According to PBEsol, trigonal Pb<sub>4</sub>SSe<sub>2</sub>Te (space group No. 156) has a volume of the unit cell of 288.6 Å³, a number of formula units Z of 1 and a volume per atom of 36.08 Å³.
At the PET-OMat-S (machine-learned potential) level, tetragonal SiSn (space group No. 119) shows a cell volume of 87.87 Å³ and a number of atoms in the cell of 4.
According to LDA, cubic Ta<sub>6</sub>SeS (space group No. 200) has a conventional cell volume of 128.4 Å³ and a number of formula units Z of 1.
According to r²SCAN+rVV10, monoclinic Li<sub>2</sub>Ca<sub>2</sub>GaAlN<sub>4</sub> (space group No. 4) has a volume of the unit cell of 229.0 Å³ and a number of formula units Z of 2.
At the r2SCAN level, monoclinic Bi<sub>4</sub>O<sub>3</sub>S<sub>3</sub> (space group No. 10) shows a unit cell volume of 208.0 Å³ and a number of formula units Z of 1.
At the r2SCAN level, vanadium dioxide(B) (space group No. 12) shows a unit-cell volume of 270.5 Å³, a number of formula units Z of 8 and a volume per atom of 11.27 Å³.
At the r2SCAN level, rhombohedral Tl<sub>2</sub>Pb<sub>2</sub>Te<sub>3</sub> (space group No. 166) shows a cell volume (hexagonal axes, 21 atoms) of 747.0 Å³ and a volume per atom of 35.57 Å³.
At the MACE-MPA-0 (machine-learned potential) level, orthorhombic HfV<sub>4</sub>N<sub>5</sub> (space group No. 71) shows a volume of the unit cell of 187.2 Å³ and a number of atoms in the cell of 20.
According to rSCAN, rock-salt indium nitride has a unit cell volume of 100.9 Å³ and a number of formula units Z of 4.
At the r²SCAN+U level, monoclinic NaMgMn(PO<sub>4</sub>)<sub>2</sub> (space group No. 8) shows a volume of the conventional unit cell (Z = 2) of 287.6 Å³ and a volume per atom of 11.06 Å³.
At the HSE06 level, In4PBiSb2 (space group Amm2) shows a unit-cell volume of 533.0 Å³ and a number of formula units Z of 2.
At the r2SCAN level, rhombohedral URuH<sub>6</sub> (space group No. 166) shows a volume of the unit cell (hexagonal axes, Z = 3) of 193.2 Å³.